Formula  Space group  Theory  Result
Ba6Ag3Au  P21/m  DFT-r2SCAN  states at Fermi level with spin-orbit coupling 0.69 per eV per atom
Sc4RhTe  Pnma  DFT-r2SCAN  states at Fermi level with spin-orbit coupling 0.70 per eV per atom
CaEuCd2Pb2  P3m1  DFT-r2SCAN  states at Fermi level with spin-orbit coupling 0.14 per eV per atom
Zr3Sn  Pm-3m  DFT-r2SCAN  states at Fermi level with spin-orbit coupling 0.99 per eV per atom
HfVCr4  F-43m  DFT-r2SCAN  states at Fermi level with spin-orbit coupling 0.58 per eV per atom; cohesive energy with spin-orbit coupling 3.93 eV/atom
CuGe4Te5  I4/mmm  r²SCAN+rVV10  states at Fermi level with spin-orbit coupling 0.32 per eV per atom
Ag6AuSn2  C2/c  DFT-r2SCAN  states at Fermi level with spin-orbit coupling 0.28 per eV per atom
Ta2Mn  I4/mmm  DFT-r2SCAN  states at Fermi level with spin-orbit coupling 0.34 per eV per atom; cohesive energy with spin-orbit coupling 6.17 eV/atom